B2 FeCo
functional: PBEsol
300 K current-weighted mean free path of conduction electrons: 60 nm
net majority-spin polarisation of the electric current: 94 %